Computed values

When N on O's site in Ba3ZnNb2O9 in P-3m1 (site 6i at 0.17 0.83 0.68, in the growth that favours it most) is calculated with r2SCAN with HSE06 band edges (remark: further charges may be stable), the formation energy with Fermi level at valence band top (charge 0) is 2.59 eV and the formation energy with Fermi level at valence band top (charge -1) is 4.26 eV.
When a vacancy on the Se sublattice (VSe) in BiY₃Se₆ in P2₁/m (Wyckoff 2e, fractional coordinates (0.38, 0.25, 0.53), defect formation energy minimized over allowed chemical potentials) is calculated with r2SCAN+rVV10 with HSE06 band edges (remark: further charges may be stable), the formation energy with Fermi level at valence band top (charge +2) is -0.86 eV and the formation energy with Fermi level at valence band top (charge 0) is 1.29 eV.
When an interstitial H atom (Hᵢ) in tilasite (CaMgAsO₄F) (optimal growth conditions for forming the defect) is calculated with r2SCAN with HSE06 band edges, the formation energy with Fermi level at valence band top (charge +1) is -2.33 eV, the formation energy with Fermi level at valence band top (charge 0) is 2.54 eV and the formation energy with Fermi level at valence band top (charge -1) is 6.41 eV.
When Pt vacancy in Pt2SnS6 in C2/m (in the growth that favours it most) is calculated with r2SCAN+rVV10 with HSE06 band edges, the formation energy with Fermi level at valence band top (charge -4) is 9.89 eV.
When As on Si's site in CuSi2P3 in Cc (site 4a at 0.48 0.08 0.5, in the growth that favours it most) is calculated with r2SCAN with HSE06 band edges, the formation energy with Fermi level at valence band top (charge +1) is 0.60 eV, the formation energy with Fermi level at valence band top (charge 0) is 1.41 eV and the formation energy with Fermi level at valence band top (charge -1) is 2.53 eV.
We ran r2SCAN with HSE06 band edges on a vacancy on the Hf sublattice (VHf) in ZrHfCa₂O₆ in P2₁/c (optimal growth conditions for forming the defect) and found that its formation energy with Fermi level at valence band top (charge +4) is 2.42 eV, its formation energy with Fermi level at valence band top (charge +3) is 2.75 eV, its formation energy with Fermi level at valence band top (charge +1) is 5.74 eV, its formation energy with Fermi level at valence band top (charge 0) is 7.23 eV, its formation energy with Fermi level at valence band top (charge -1) is 9.48 eV and its formation energy with Fermi level at valence band top (charge -2) is 11.24 eV.
When Li replacing Hg (LiHg) in mercury(II) hydroxide nitrate (Hg(NO₃)(OH)) in P2₁/c (at the chemical potentials of the host's decomposition phases) is calculated with r2SCAN+rVV10 with HSE06 band edges, the formation energy with Fermi level at valence band top (charge +1) is 1.19 eV, the formation energy with Fermi level at valence band top (charge 0) is 1.34 eV and the formation energy with Fermi level at valence band top (charge -1) is 2.79 eV.
When Nd replacing Mg (NdMg) in karrooite (magnesium dititanate) (optimal growth conditions for forming the defect) is calculated with r2SCAN with HSE06 band edges (remark: further charges may be stable), the formation energy with Fermi level at valence band top (charge +1) is -1.61 eV.